Calculations on Mg2HfTaN4 in P2/m with r2SCAN yield a reflectance (450 nm) of 21 %, a reflectance (550 nm) of 12 %, a reflectance (633 nm) of 7 % and a reflectance (650 nm) of 8 %.